| Compound | Symmetry | Method | Remark | Maximum polar LO phonon wavenumber [cm⁻¹] |
|---|---|---|---|---|
| YInTeO6 | P312 | DFT-r2SCAN | - | 724 |
| Ca3SiO5 | P63mc | DFT-r2SCAN | - | 994 |
| Zn2MoO4(SeO3) | P21 | DFT-r2SCAN | - | 962 |
| Ag3(SeO4)F | P-43m | DFT-r2SCAN | - | 849 |
| normal spinel Li2ZnCl4 | - | DFT-r2SCAN | - | 368 |
| KCa2(HPO4)(H2PO4)3·2H2O | P1 | DFT-r2SCAN | - | 3624 |
| CaSnF6 | Fm-3m | DFT-r2SCAN | has imaginary modes | 643 |
| Ag3AuS2 | R32 | DFT-r2SCAN | - | 353 |
| brownmillerite Sr2ScGaO5 | - | DFT-r2SCAN | - | 735 |
| SrY2O4 | Fd-3m | DFT-r2SCAN | - | 569 |
| K2LiBO3 | C2 | DFT-r2SCAN | - | 1335 |
| MnTaO3F | P-1 | r²SCAN+U and HSE06 | - | 1009 |